First-principles data

Calculations on amorphous SiO2/largely crystalline HfO2 with a mixed oxide layer of 50% Be and 50% V with r²SCAN (remark: a learned potential made the glass) yield a change in threshold voltage of 0.004 V, an increase in total thickness (Δd) of 2.351 angstrom and a ΔE per cation vs. crystalline oxide of 0.193 eV.